We ran RPBE on the (01-15) surface of MnPt2Zn2Al2 [R-3m] (remark: on (01−15), next to Mn) and found that its RPBE energy barrier for dissociative chemisorption of H2(g) is 0.32 eV and its DFT-RPBE transition state energy for dissociative chemisorption of H2 is 0.32 eV.
When CaCu3Ga2Sb2O12 [Pn-3] is calculated with r2SCAN+U, the modulus of the Cu atomic spin moment with SO coupling is 0.70 μB and the total spin magnetization with SOC is 2.99 μB per formula unit.
We ran DFT-r2SCAN on Eu3GaO6 [Cmc21] and found that its mean Bader charge on europium atoms is 2.07 e, its mean Bader charge on gallium atoms is 1.85 e and its mean Bader charge on oxygen atoms is -1.34 e.
We ran DFT-r2SCAN on Y2Ni2Ir [C2/c] and found that its imaginary dielectric function ε2 (interband only) at 3 eV is 14 and its imaginary dielectric function ε2 (interband only) at 5 eV is 7.5.
When YAg4Zn2 [I4/mmm] is calculated with r2SCAN+rVV10, the formation energy per atom is -0.18 eV per atom.
When a free-standing 2D crystal of TaS2H [R3m] (4-layer) is calculated with rev-vdW-DF2, the cleaving energy is 0.36 J m-2.
When LaTeF [P-6m2] is calculated with DFT-r2SCAN (remark: signs depend on the cell's orientation), the ionic Pockels coefficient r22 is -2.88 pm/V.
When RuPd5 [P-62m] is calculated with DFT-PBEsol, the lowest ω_opt(Γ) (< 0 if imaginary) is 98.50 cm-1.
When a F atom occupying a N lattice site next to a C atom occupying a Ga lattice site in GaN (gallium mononitride) is calculated with DFT-HSE06, the Eb for EF at the VBM (isolated defects minus complex) is 0.91 eV, the Eb for EF at midgap (isolated defects minus complex) is 1.07 eV, the Eb for EF at the CBM (isolated defects minus complex) is 1.63 eV and the Eb for neutral defects (isolated defects minus complex) is 1.63 eV.
When the (101) surface of FeAl3 [P42/mnm] (ending in Fe over Al, from the bulk band edges) is calculated with DFT-HSE06, the surface IP is 5.37 eV.
When a free-standing 2D crystal of ZrPt2S2Se4 [Cm] (4-layer) is calculated with r2SCAN+D3(BJ), the cleaving energy is 0.43 J m-2.
We ran DFT-r2SCAN on W2CoRh5 [Amm2] and found that its magnetization is 0.18 T and its spin polarisation at the Fermi level is -29 %.
We ran DFT-r2SCAN on SrRuGe3 [P63/mmc] and found that its volume per atom is 19.4 Å³ per atom.
When hole-type charge carriers in AgAlSiSe4 [I-4] is calculated with r2SCAN + spin-orbit coupling, the thermopower S with 1e+18 carriers/cm³ at 300 K is 620 μV/K, the thermopower S with 1e+19 carriers/cm³ at 300 K is 423 μV/K, the thermopower S with 1e+20 carriers/cm³ at 300 K is 236 μV/K and the thermopower S with 1e+21 carriers/cm³ at 300 K is 89 μV/K.
When skutterudite IrP3 [Im-3] is calculated with DFT-r2SCAN, the electric field gradient Vzz at P is -6.31 ×10²¹ V/m² and the quadrupole asymmetry parameter for phosphorus is 0.69.
We ran DFT-r2SCAN on Sc2MgTiO [P4/mmm] and found that its resistivity × MFP, worst axis is 37.6 ×10⁻¹⁶ Ω m².